compound  symmetry  case  method  remark  result
Ag(111)–MoSi$_{2}$(110) interface  -  -  r²SCAN+rVV10  -  interfacial work of separation 2.16 J/m^2; work of adhesion (capped at twice the metal surface energy) 2.16 J/m^2; Young–Dupré contact angle 42 deg; interfacial separation 2.38 angstrom
Sr3Au6Ge2Si  P-3m1  -  DFT (r2SCAN)  -  Si 3p orbital occupancy per atom 3.5; Si 3p-band center vs. E$_{F}$ (occupied states) -4.18 eV
Hg2Ge2Sb3As  C2  -  PET-OMat-S (machine-learned potential)  -  lowest optical phonon frequency at Γ (imaginary shown as negative) 19.88 cm-1
RbRa$_{2}$IO$_{6}$  R$\bar{3}$, no. 148  -  hybrid DFT (HSE06)  -  calculated smallest direct band-gap energy E$_{g}$,dir 4.75 eV; calculated SOC-corrected band gap 4.47 eV; calculated direct gap E$_{g}$,dir with spin-orbit coupling included 4.75 eV
BaSrCa$_{2}$Ni  P4/mmm, no. 123  -  DFT (r2SCAN)  -  unscreened Drude plasma frequency ħω_p 2.48 eV; lowest plasmon frequency 4.79 eV; above-plasmon transparency window width 0.00 eV; plasmonic figure of merit −ε′/ε″ at 633 nm 0.42; solar absorptivity of the opaque material 45 %; daylight transmission at 10 nm thickness 42 %
Ni2PtZn2  C2/m  -  DFT (r2SCAN)  -  Ni 3d contribution to N(E$_{F}$) in states per eV per Ni atom 1.03; Pt 5d contribution to N(E$_{F}$) in states per eV per Pt atom 0.48; Zn 3d contribution to N(E$_{F}$) in states per eV per Zn atom 0.013
PtSSe  Pm, no. 6  free-standing 2D crystal, 2 ML  rVV10  -  cleavage energy E$_{cl}$ 0.52 J/m^2
Bi1 Ga1 Ir2 S6  P2_1/m, no. 11  point defect H_i, Δμ at the growth limit of lowest defect ΔH_f  r²SCAN with HSE06 band edges  -  formation energy (E$_{F}$ = E$_{g}$/2) 1.54 eV
SrLaZn$_{2}$  P4/mmm, no. 123  -  DFT (r2SCAN)  -  unsigned quadrupole coupling constant (QCC) of La 25.4 MHz; max. NQR freq. (La) 5.43 MHz; V$_{zz}$ at the Zn nucleus -0.02 ×10²¹ V/m²
Sr$_{3}$AlAs$_{3}$  Cmce, no. 64  -  r²SCAN+rVV10  -  G-modulus 27 GPa; tensile modulus 68 GPa
Ga$_{2}$Al$_{3}$Sb$_{5}$  Cm, no. 8  -  DFT (r2SCAN)  without LO-TO splitting  highest Γ-point phonon frequency 322 cm-1
La$_{2}$Pt$_{3}$As  Fmmm, no. 69  -  DFT (r2SCAN)  -  La 5d orbital occupancy per atom 1.9; La 5d-band center vs. E$_{F}$ (occupied states) -3.11 eV; La 4f orbital occupancy per atom 0.2; La 4f-band center vs. E$_{F}$ (occupied states) -2.26 eV; Pt 5d orbital occupancy per atom 9.0; Pt 5d-band center vs. E$_{F}$ (occupied states) -3.41 eV
Cs$_{3}$MgCd$_{2}$Cl$_{9}$  P$\bar{3}$m1, no. 164  -  r²SCAN+rVV10  -  calculated smallest direct band-gap energy E$_{g}$,dir 3.33 eV
Ti$_{2}$SbS  R3m, no. 160  -  DFT (r2SCAN)  -  color coordinate L* 77; a* 2; b* (CIELAB color) 1; C*$_{ab}$ 2
RbIrTe$_{2}$  P$\bar{3}$m1, no. 164  -  DFT (r2SCAN)  -  lowest optical phonon frequency at Γ (imaginary shown as negative) 63.44 cm-1; orientation-averaged phonon thermal conductivity at 300 K 5.675 W/mK; in-plane (⊥ c) lattice thermal conductivity at 300 K 7.725 W/mK; c-axis κ$_{lat}$ at 300 K 1.574 W/mK; average lattice thermal conductivity of the isotopically pure crystal at 300 K 5.780 W/mK
LaRuSn$_{3}$  Pm$\bar{3}$n, no. 223  -  DFT (r2SCAN)  -  unscreened Drude plasma frequency ħω_p 1.86 eV; lowest plasmon frequency 14.18 eV; solar absorptivity of the opaque material 46 %; daylight transmission at 10 nm thickness 20 %; average interband contribution to Im(ε) in the 800–2500 nm range 28